DFT results

formula & space group & system & functional & result \\
\hline
Cs$_{7}$Mg$_{6}$F$_{19}$ & C2/m, No. 12 & - & r²SCAN & E$_{form}$ -3.47 eV atom⁻¹ \\
cubic ReO$_{3}$ & - & external pressure of 3 GPa & PBEsol & frequency of the lowest Γ-point optical mode (negative values denote imaginary frequencies) 372.4 cm-1; electron-phonon coupling strength λ 0.197; mean free path l$_{e}$ of conduction electrons at 300 K 27.24 nm \\